Computed values

Formula, Space group, Case, Method, Remark, Result
orthorhombic CuTe(001) grown on tetragonal Ti5Si4(100), -, -, r2SCAN+rVV10, -, interfacial work of separation 2.08 J m-2; minimum atom–atom distance between film and substrate 2.35 Å; ΔΦ (CuTe relative to Ti5Si4) 1.06 eV
Zn13Cd3O2S14, P-4m2, -, DFT (r2SCAN), -, mass density 4.45 g/cm^3; energy relative to competing phases 46 meV per atom; E_coh per atom 3.15 eV per atom
cubic FeRh(100) grown on anti-K2NiF4-type Ca4P2O(001), -, -, r2SCAN+rVV10, -, minimum atom–atom distance between film and substrate 2.45 Å; interface dipole potential 2.04 eV
alpha-W2YKO8, -, electron carriers, HSE06+SOC, -, maximum power factor per unit relaxation time (PF/τ) at room temperature 12 ×10¹⁰ W/(m K² s); maximum power factor per unit relaxation time (PF/τ) at 600 K 20 ×10¹⁰ W/(m K² s); maximum power factor per unit relaxation time (PF/τ) at 900 K 23 ×10¹⁰ W/(m K² s)
PdNb6Ta, Pm-3, -, DFT (PBEsol), -, lowest ω_opt(Γ) (< 0 if imaginary) 102.5 cm⁻¹
TiIr on GaN(000-1), -, -, r2SCAN with HSE06 band edges, this method failed its lab check, electron injection barrier 0.55 eV; hole injection barrier 2.60 eV
DyFeO3, R3c, -, "hybrid HSE06, Reuss's bound at 300 K", -, HSE06 bulk modulus (Reuss average) at room temperature 136.8 GPa
Al8WHf3, R3m, -, DFT (r2SCAN), -, modulus of rigidity (G) 98.8 GPa; Young's modulus (Y) 239 GPa; Poisson ratio (ν) 0.21; mass density 7.89 g/cm^3; bulk modulus −V(∂P/∂V) 139 GPa; universal anisotropy 0.04
SrGaTeO6, P-31c, -, DFT (r2SCAN), -, electron occupation of the 5p subshell per tellurium atom 1.2; occupied Te 5p band center relative to the Fermi level -4.74 eV; electron occupation of the 2p subshell per oxygen atom 5.0; occupied O 2p band center relative to the Fermi level -2.01 eV
Nb2Bi2SrO9, Cmc21, (011) slab, DFT (r2SCAN), perhaps lowered by a distortion, surface formation energy 0.9 J m-2
NaIn3P2Te2, P-4m2, face: (0 0 1), "a learned potential, on slabs that it relaxed and DFT didn't", -, "weighted surface energy ⟨γ⟩ from the Wulff construction (slabs optimised with an ML potential, not with DFT) 0.43 J m-2; surface area share of the dominant form in the equilibrium morphology (slabs relaxed by ML potential, not DFT) 53 %; Wulff shape flatness (MLIP-relaxed slabs, no DFT relaxation) 2.42; Wulff shape elongation (MLIP-relaxed slabs, no DFT relaxation) 1; sphericity of the equilibrium crystal shape from slabs relaxed with a machine-learning potential rather than DFT 0.81; A({001})/A_total in the Wulff construction (slabs relaxed by MLIP only, not DFT) 53 %"
MnF2, Pa-3, temperature: 300, DFT (r2SCAN), -, "four-phonon scattering fraction for heat-carrying modes at room temperature from the Boltzmann transport equation with r2SCAN 11.5 %; mean free path above which phonons carry half of the heat at room temperature (Boltzmann transport, r²SCAN) 4.9 nm"
CdHgSe2, Pmn21, -, r2SCAN+rVV10, -, elastic tensor component C11 72.1 GPa; elastic tensor component C12 47.5 GPa; elastic tensor component C13 40.2 GPa; elastic tensor component C22 70.5 GPa; elastic tensor component C23 39.5 GPa; elastic tensor component C33 83.4 GPa
Zr2Si2TeSe, P4mm, "Ge-for-Si substitution, 1 in every 8 substituted", hybrid DFT (HSE06), -, energy of substitution 0.1 eV
GaCd2CuS4, Cm, -, HSE06+SOC, -, "Seebeck coefficient along the most conductive principal axis at 600 K without doping -354 μV/K; Seebeck coefficient along the most conductive principal axis at 900 K without doping -262 μV/K; thermopower S at 600 K (undoped, direction of second-highest electrical conductivity) -862 μV/K; thermopower S at 900 K (undoped, direction of second-highest electrical conductivity) -596 μV/K; S (undoped, third-best conducting axis, 600 K) -933 μV/K; S (undoped, third-best conducting axis, 900 K) -594 μV/K"
Sn2Pd5LaCa, P4/mmm, -, DFT (r2SCAN), -, plasma frequency ω_p 4.30 eV; rms electron group velocity at E_F 6.02 ×10⁵ m/s; ρ·λ 16.9 ×10⁻¹⁶ Ω m²; minimum plasma frequency 3.57 eV; maximum Drude plasma frequency 4.62 eV; resistivity–mean free path product along the best axis 14.5 ×10⁻¹⁶ Ω m²